Calculated properties

[r2SCAN with HSE06 band edges] tetragonal NbDyO₄, vanadium-on-niobium substitution (remark: further charges may be stable): relaxation energy (hole capture at charge -1) = 1.08 eV, mean phonon energy (hole capture at charge -1) = 75 meV, emission width at 300 K (hole capture at charge -1) = 0.71 eV